Calculated properties

Formula, Space group, Case, Theory, Remark, Result
NiVO₄, Cmcm, -, r²SCAN, -, calculated density 4.38 g cm⁻³
SrCa₅Zn₆, C2/m, "neutral zinc monovacancy (V_{Zn}) (next to 7 Ca, 1 Sr and 6 Zn), supercell of 36 atoms", rev-vdW-DF2, -, "near-Fermi-level density of states (DOS, window half-width ≈ 0.4 eV) 0.701 states/eV per atom"
C₁₂H₁₂CuN₂O₂S, P1̄, -, HSE06, -, largest unsigned sphere-projected magnetic moment among copper sites 0.72 μB
Na₃H₂At, I4/mmm, "(001) biaxial strain, ε = +2%", PBEsol, -, minimum optical phonon frequency ω_min at the Γ point (imaginary modes negative) 61.62 cm^-1; mean clamped-ion dielectric constant 3.821; long-wavelength refractive index n∞ averaged over polarisation directions 1.955; birefringence Δn (ne − no) 0.017
Y2Ag2Sn, P4/mbm, "(100) surface, 15.2 Å film", PBEsol, -, "near-Fermi-level density of states (DOS, window half-width ≈ 0.2 eV) 0.753 states/eV per atom"
Bi1.917Ir0.083Te3, R-3m, random alloy, r2SCAN+rVV10, -, volume per atom 34.6 Å^3/atom
MnZn₂, I4₁/amd, -, r²SCAN, -, minimum manganese–zinc bond distance d_min 2.64 Å; nearest-neighbour spacing d(Zn–Zn) 2.65 Å
Sc₂Se, Cmcm, -, r²SCAN, -, partial DOS of Sc 3d states at EF per eV and Sc atom 0.97; partial DOS of Se 4p states at EF per eV and Se atom 0.074
InAl₃As₄, Pmm2, -, HSE06, -, volume per atom 24.1 Å^3/atom
C₁₂H₁₀CuN₄O₁₁, P1̄, -, r2SCAN+rVV10, -, energy above hull (E_hull) 372 meV/atom; atomisation energy per atom 4.90 eV per atom; calculated density 1.94 g cm⁻³
CdAlAsSe, R3m, -, r2SCAN+rVV10 and r2SCAN, -, average LO phonon energy 31 meV
InVSbF6, P3, -, r2SCAN+U+rVV10 and HSE06, signs depend on the cell's orientation, piezoelectric tensor component e11 0.50 C m⁻²; piezoelectric tensor component e14 -0.16 C m⁻²; piezoelectric tensor component e15 0.05 C m⁻²; piezoelectric tensor component e22 0.36 C m⁻²; piezoelectric tensor component e31 0.50 C m⁻²; piezoelectric tensor component e33 0.53 C m⁻²
C₃H₃BrN₂O₃, P2₁/m, "(001) biaxial strain, ε = -0.5%", rVV10, -, volume per atom 11.6 Å^3/atom
AuAg₂Sn, I4̄m2, -, PET-OMat-S (machine-learned potential), -, volume per atom 19.5 Å^3/atom
amorphous Al40Si40Ca20 oxide, -, -, r2SCAN+rVV10, a learned potential made the glass, Cahill-Watson-Pohl minimum thermal conductivity at T = 300 K 1.1 W/mK; Cahill-Pohl lower limit to the thermal conductivity at high T 1.3 W/mK; longitudinal speed of sound 6.37 km/s; transverse sound velocity 3.54 km/s
LaScPt₂Si₂(101̄0) surface, P3̄m1, "outermost layer half a layer of LaSc, subsurface PtSi", r²SCAN, -, direction-averaged surface stress (tensile positive) 1.2 N/m
Mn₄PuS₈, R3̄m, -, r²SCAN, -, Fermi-level DOS including spin-orbit effects 0.51 per eV per atom
MgIr₂Ga₂, P4/mbm, -, r²SCAN, -, Fermi-level DOS including spin-orbit effects 0.23 per eV per atom
NaLi₂(NH)(NH₂), Pm, -, r²SCAN, -, average Bader volume of Na 9.4 Å^3; average Bader volume of Li 3.1 Å^3; average Bader volume of N 20.8 Å^3; average Bader volume of H 4.7 Å^3
RbDyO₂, R3̄m, "rubidium monovacancy (V_{Rb}), defect formation energy minimized over growth conditions", r2SCAN with HSE06 band edges, further charges may be stable, "defect formation energy ΔHD,q (q = 0, EF = EV) 1.43 eV; defect formation energy ΔHD,q (q = -1, EF = EV) 2.28 eV"
HgAsAlSeTe₃, P1, -, PBEsol, without LO-TO splitting, highest-frequency Γ mode without LO–TO splitting 375 cm^-1
Mn₂Ir, Pnma, -, r²SCAN, -, Fermi-level DOS including spin-orbit effects 0.67 per eV per atom; cohesion energy calculated with SO coupling 4.64 eV per atom
MgCu₂In, Fm3̄m, -, mBEEF, -, formation energy from the elements -0.16 eV per atom
Fe₇Ta₃O₁₈(101̄1) surface, P312, -, r²SCAN, -, surface energy 1.07 J/m²